formula, symmetry, case, method, remark, result
orthorhombic La2Ir3ZnGe4, C222, "neutral germanium monovacancy (V_Ge) (site 1 of 3), 30-atom supercell", HSE06, -, density of electronic states g(E) within roughly 0.4 eV on either side of the Fermi level 0.399 states/eV per atom
tetragonal VRh6Ga, P4/mmm, "nickel on the rhodium site (Ni_Rh) (next to 8 Rh and 4 V), substitution level 1/24", AM05, -, density of electronic states g(E) within roughly 0.4 eV on either side of the Fermi level 0.932 states/eV per atom
Fe3Ge, Fm-3m, "Sn substituting for Fe (next to 4 Fe and 4 Ge), 1 in 24", GGA-PBEsol, -, density of electronic states g(E) within roughly 0.4 eV on either side of the Fermi level 0.857 states/eV per atom; spin polarization near the Fermi level -10.12 %; total magnetization of the cell 41.91 Bohr magnetons; max. atomic spin moment ms 2.558 Bohr magnetons
PtSi2, Fm-3m, -, HISS, -, density of electronic states g(E) within roughly 0.4 eV on either side of the Fermi level 0.195 states/eV per atom; highest Γ-point phonon frequency of the simulation cell 435.6 cm-1
trigonal Si2CGe, P3m1, -, LDA, -, density of electronic states g(E) within roughly 0.4 eV on either side of the Fermi level 0.182 states/eV per atom
tetragonal Y3TiGa12, P4/mmm, -, r2SCAN+D3(BJ), -, density of electronic states g(E) within roughly 0.4 eV on either side of the Fermi level 0.384 states/eV per atom
monoclinic Ta2Mo, C2/m, -, HSE06, -, density of electronic states g(E) within roughly 0.4 eV on either side of the Fermi level 0.670 states/eV per atom
Al7N4Sb3, R3m, -, r²SCAN, doubtful, density of electronic states g(E) within roughly 0.4 eV on either side of the Fermi level 0.181 states/eV per atom
tetragonal Y2CrPt3Si4, P-4m2, "neutral yttrium-on-platinum antisite (Y_Pt) (4-fold site), 30-atom supercell", r²SCAN, -, density of electronic states g(E) within roughly 0.4 eV on either side of the Fermi level 0.330 states/eV per atom; spin polarization near the Fermi level 0.03 %; total magnetization of the cell 9.701 Bohr magnetons; max. atomic spin moment ms 3.149 Bohr magnetons
monoclinic Sn6S5, C2/m, -1.6% [001] uniaxial strain, r²SCAN, -, density of electronic states g(E) within roughly 0.4 eV on either side of the Fermi level 0.256 states/eV per atom; elastic strain energy 0.629 meV atom⁻¹; uniaxial stress (tension positive) -0.507 GPa
orthorhombic Ni7AgIn4, Imm2, under 7.5 GPa, r²SCAN, -, density of electronic states g(E) within roughly 0.4 eV on either side of the Fermi level 0.622 states/eV per atom
YPt3Ga4, P4/mmm, "neutral Y-on-Ga antisite, 32-atom cell", GGA-PBEsol, -, density of electronic states g(E) within roughly 0.4 eV on either side of the Fermi level 0.457 states/eV per atom
Nb2VO6, P42/mnm, "neutral Nb vacancy, 36-atom cell", HSE06, not the ground state, density of electronic states g(E) within roughly 0.4 eV on either side of the Fermi level 0.015 states/eV per atom; total magnetization of the cell 7 Bohr magnetons; max. atomic spin moment ms 1.645 Bohr magnetons
cubic SrMg4La, F-43m, "neutral oxygen in an interstitial position (O_i), 24-atom supercell", r2SCAN+D3(BJ)-ATM, -, density of electronic states g(E) within roughly 0.4 eV on either side of the Fermi level 0.706 states/eV per atom
monoclinic ordered PtCoSi0.75Ge0.25, Pm, -, HSE06, -, density of electronic states g(E) within roughly 0.4 eV on either side of the Fermi level 0.222 states/eV per atom; spin polarization near the Fermi level 5.82 %; max. atomic spin moment ms 1.658 Bohr magnetons
tetragonal Zr6Sn2O, P4/mnc, "titanium on the zirconium site (Ti_Zr) (13-fold site), substitution level 1/24", HISS, -, density of electronic states g(E) within roughly 0.4 eV on either side of the Fermi level 0.469 states/eV per atom
monoclinic Nb9Fe2Ru, C2/m, (001) plane strained biaxially by -1%, optB88-vdW, -, density of electronic states g(E) within roughly 0.4 eV on either side of the Fermi level 0.832 states/eV per atom
Ge8SiC7, P3m1, at 0.5 GPa, LDA+SOC, -, density of electronic states g(E) within roughly 0.4 eV on either side of the Fermi level 0.244 states/eV per atom
tetragonal Hf3Nb5Ru4, I4/mmm, +2% [001] uniaxial strain, LDA, -, density of electronic states g(E) within roughly 0.4 eV on either side of the Fermi level 0.830 states/eV per atom
CaF2-type nickel disilicide, -, "lead on the nickel site (Pb_Ni), substitution level 1/16", HSE06, -, density of electronic states g(E) within roughly 0.4 eV on either side of the Fermi level 0.267 states/eV per atom
cubic Nb6PdPt, Pm-3, -, LDA, -, density of electronic states g(E) within roughly 0.4 eV on either side of the Fermi level 1.063 states/eV per atom; excess enthalpy over a mechanical mixture of Pm-3n Nb3Pt and Pm-3n Nb3Pd -1.888 meV atom⁻¹
monoclinic Mg3Ta2NbN6, C2/m, -, LDA, -, density of electronic states g(E) within roughly 0.4 eV on either side of the Fermi level 0.312 states/eV per atom
tetragonal MnIr3, P4/mmm, (110) plane strained biaxially by +2.25%, WC, not the ground state, density of electronic states g(E) within roughly 0.4 eV on either side of the Fermi level 1.037 states/eV per atom; max. atomic spin moment ms 2.534 Bohr magnetons
trigonal Zr3NiAuCuAl3, P3, -, HISS+SOC, -, density of electronic states g(E) within roughly 0.4 eV on either side of the Fermi level 0.318 states/eV per atom